DFT results

With HSE06 hybrid DFT, we obtain for tetragonal inverse spinel magnesium orthostannate a volume of the unit cell of 321.7 Å³ and a number of atoms in the cell of 28.
With r2SCAN meta-GGA, we obtain for SnMgY2N in P4/mmm a cell volume of 101.7 Å³ and a number of atoms in the cell of 5.
With BEEF-vdW, we obtain for LaCuOTe in P4/nmm a conventional cell volume of 169.0 Å³ and a number of formula units Z of 2.
Calculations on MgCu2SiTe4 in I-42m with DFT (PBEsol) yield a unit cell volume (16 atoms) of 435.1 Å³.